Within HSE06, ordered Hg0.75Zn0.25S (space group Cm, No. 8) is found to have a shortest distance between two atoms of 2.350 Å.